First-principles data

| Formula | Space group | Case | Theory | Remark | Result |
|---|---|---|---|---|---|
| Li4CoAlO6 | C2 | - | DFT-HSE06 | - | magnitude of the largest Co magnetic moment within atomic spheres 1.83 Bohr magnetons |
| monoclinic Y<sub>2</sub>Sc<sub>4</sub>Si<sub>6</sub>O<sub>21</sub> | C2/m, monoclinic | - | r2SCAN, quasi-harmonic to first order | - | direction-averaged linear expansion coefficient α<sub>L</sub>(300 K) computed with the r2SCAN functional 2.4 ppm/K; mean α<sub>L</sub> (r²SCAN, 300–1000 K) 3.7 ppm/K; average Grüneisen parameter at 300 K (r2SCAN) 0.49; (∂P/∂T)_V at 300 K (r2SCAN) 1.13 MPa/K; α<sub>a</sub> (300 K, r2SCAN) 3.1 ppm/K; r2SCAN b-axis CTE at 300 K 3.6 ppm/K |
| Ta3Nb3As3Sb2P | C2 | - | PET-MAD-S 1.6 (machine-learned potential) | - | frequency of the lowest Γ-point optical mode (negative values denote imaginary frequencies) 82.61 cm⁻¹ |
| trigonal MoRuIrO<sub>6</sub> | P3m1, trigonal | +0.5% (0001) biaxial strain | DFT-r2SCAN | - | frequency of the lowest Γ-point optical mode (negative values denote imaginary frequencies) 149.6 cm⁻¹ |
| tetragonal Nb<sub>2</sub>Co<sub>3</sub>Al | P4/mmm, tetragonal | - | PET-OMat-S (machine-learned potential) | without LO-TO splitting | maximum zone-center phonon frequency (no LO-TO splitting) 332 cm⁻¹ |
| hexagonal BiSc<sub>4</sub>N<sub>3</sub> | P6<sub>3</sub>/mmc, hexagonal | - | DFT-r2SCAN | - | N(E<sub>F</sub>) 0.32 per eV per atom |
| film of hexagonal NbSe<sub>2</sub> (0001) on body-centered cubic Mo (110) | - | - | r2SCAN+rVV10 | - | work of separation 2.23 J m⁻²; shortest interatomic distance across the interface 2.54 Å; contact potential difference (CPD) 1.06 eV |
| tetragonal AgIrF<sub>6</sub> | I-4m2, tetragonal | - | DFT-r2SCAN | - | maximum sphere-projected spin moment 0.86 Bohr magnetons |